Computed values

We ran r²SCAN with HSE06 band edges on a sulfur atom occupying a phosphorus lattice site in AlGeP (P3m1) (site 1b at 1/3 2/3 0.08, in the growth that favours it most) (remark: further charges may be stable) and found that its defect formation energy at mid-gap is 0.70 eV.